Task: estimate the r²SCAN with HSE06 band edges result for a hydrogen interstitial in LuY3O6 [C2] (in the growth limit that most favours this defect).
Answer: defect formation energy with E_F halfway between the VBM and CBM 0.90 eV

Task: estimate the r²SCAN with HSE06 band edges result for interstitial Mn in 4H-SiC [P63mc] (in the growth that favours it most) (remark: further charges may be stable).
Answer: defect formation energy with E_F halfway between the VBM and CBM 5.30 eV

Q: What does r²SCAN+rVV10 with HSE06 band edges give for indium on the gallium site in InGa2Sb3 [Cc] (4a (0.5, 0.25, 1.0), allowed μ_i giving the lowest defect ΔH_f)?
A: The defect formation energy with E_F halfway between the VBM and CBM is 0.05 eV.

Q: What does r²SCAN with HSE06 band edges give for Cu on Ba's site in BaCu2SnS4 [P3121] (in the growth that favours it most)?
A: The defect formation energy with E_F halfway between the VBM and CBM is 1.37 eV.

Q: What does r²SCAN with HSE06 band edges give for a boron monovacancy in huntite-type YAB (Wyckoff 9e, fractional coordinates (0.56, 0, 0.5), defect formation energy minimized over allowed chemical potentials) (remark: further charges may be stable)?
A: The defect formation energy with E_F halfway between the VBM and CBM is 3.42 eV.

Task: estimate the r²SCAN with HSE06 band edges result for substitutional silicon on the arsenic site in CaGa2As2 [R-3m] (in the growth limit that most favours this defect).
Answer: defect formation energy with E_F halfway between the VBM and CBM -0.13 eV

Task: estimate the r²SCAN with HSE06 band edges result for substitutional lead on the bismuth site in BiZn2VO6 [P-1] (in the growth limit that most favours this defect).
Answer: defect formation energy with E_F halfway between the VBM and CBM 0.81 eV

Q: What does r²SCAN with HSE06 band edges give for the oxygen self-interstitial in barium metaniobate (BaNb2O6) [Pbam] (in the growth limit that most favours this defect)?
A: The defect formation energy with E_F halfway between the VBM and CBM is 2.33 eV.